Computed values

r²SCAN+rVV10 with HSE06 band edges run on C4H2Cl2N4O2 in C2/c, Cl vacancy, site 8f at 0.16 0.24 0.36 (remark: further charges may be stable) finished: unpaired electrons (charge +1) = 0.00, unpaired electrons (charge 0) = 1
r²SCAN+rVV10 run on TaSe3 in No. 11, (10-1) surface, Se-terminated, with Se and Se beneath finished: surface energy = 0.20 J/m2
r²SCAN+rVV10 run on NbP(001) (I41md)/Mn3Ga(001) (I4/mmm) finished: shortest distance across = 2.51 Å
r²SCAN+rVV10 with HSE06 band edges run on BaO(100) (Fm-3m)/NaMgAs(001) (P4/nmm) stack finished: valence offset (film less substrate) = -1.75 eV, conduction offset (film less substrate) = -0.282 eV
r2SCAN meta-GGA run on BaCoGa6 in P4/mmm, (110) surface finished: surface energy = 0.94 J/m2
r2SCAN meta-GGA run on Mg2Al4Si5O18 in No. 66, temperature: 600 K finished: frequency below which heat is carried (50%) = 65 cm-1, frequency below which heat is carried (90%) = 234 cm-1
r2SCAN meta-GGA run on U2Ni2Sn in No. 127 finished: electrons per atom (filled shells, U 6d) = 2.9, band centre from the Fermi level (filled shells, U 6d) = -2.77 eV, electrons per atom (filled shells, U 5f) = 2.9, band centre from the Fermi level (filled shells, U 5f) = -0.81 eV, electrons per atom (filled shells, Ni 3d) = 8.7, band centre from the Fermi level (filled shells, Ni 3d) = -2.40 eV
DFT (PBEsol) run on NbCu in No. 123 finished: volume = 14.5 Å³/atom
r2SCAN meta-GGA run on Ni13Ir3 in No. 38 finished: elastic constant (C11) = 325 GPa, elastic constant (C12) = 184 GPa, elastic constant (C13) = 184 GPa, elastic constant (C22) = 323 GPa, elastic constant (C23) = 198 GPa, elastic constant (C33) = 329 GPa
r2SCAN meta-GGA run on Nb3VO10 in No. 15 finished: shear modulus = 41 GPa, Young's modulus = 91 GPa
DFT (PBEsol) run on FrCsTiCl6 in No. 216 (remark: without LO-TO splitting) finished: top optical phonon = 325 cm-1
r²SCANh run on LuAg2 in No. 139 finished: energy of formation = -0.31 eV/atom